DFT results

Task: estimate the PBEsol result for alpha-PbSnF4 in P4/nmm.
Answer: cell volume V (Z = 2) 192.7 Å³ and volume per atom 16.06 Å³

Task: estimate the r²SCAN+SOC result for Ti2NbWN2 in P4mm.
Answer: cell volume V 73.91 Å³ and number of atoms in the cell 6

Task: estimate the r2SCAN result for tetragonal FeLiS2 in I-42d.
Answer: cell volume V (16 atoms) 315.5 Å³ and volume per atom 19.72 Å³

Task: estimate the r²SCAN+rVV10 result for monoclinic Mo2SSe3 in Cm.
Answer: cell volume V 500.7 Å³, number of formula units Z 4 and volume per atom 20.86 Å³

Q: What does r2SCAN give for Nb5Al4C5N4 in R3m?
A: The cell volume V (hexagonal axes, 54 atoms) is 594.0 Å³ and the volume per atom is 11.00 Å³.

Task: estimate the r2SCAN result for orthorhombic CuEr2S in Cmcm.
Answer: cell volume V (Z = 4) 328.6 Å³ and volume per atom 20.54 Å³

Task: estimate the PBEsol result for rock salt cadmium sulfide.
Answer: cell volume V 158.2 Å³ and number of formula units Z 4

Task: estimate the PET-OMAD-S (machine-learned potential) result for cubic AlZnPdTi in F-43m.
Answer: cell volume V 233.9 Å³ and number of formula units Z 4